tetragonal Mo2Ca2SrBa3O12 (P-4m2, no. 115) / r²SCAN (remark: has imaginary modes; without LO-TO splitting) / highest-frequency Γ mode without LO–TO splitting: 823 1/cm
tetragonal CoV2 (I4/mcm, no. 140) / PET-OMat-S (machine-learned potential) (remark: without LO-TO splitting) / highest-frequency Γ mode without LO–TO splitting: 372 1/cm
rhombohedral Ga4BP4Sb (R3m, no. 160), at 3 GPa / GGA-PBEsol (remark: without LO-TO splitting) / highest-frequency Γ mode without LO–TO splitting: 561 1/cm
monoclinic Zn3Sb2 (C2/m, no. 12) / r2SCAN+rVV10 (remark: without LO-TO splitting) / highest-frequency Γ mode without LO–TO splitting: 235 1/cm